Computed values

Formula  Symmetry  System  Functional  Remark  Result
half-Heusler PtYSb  -  substitutional Te impurity at the Sb site  DD-RSH-CAM  further charges may be stable  charge-state transition level (1+/0) referenced to the VBM 0.66 eV; charge-state transition level (1+/0) under the CBM 0.00 eV
TiUNa₂N₄  P2/m  -  r2SCAN  -  theoretical Eg 0.67 eV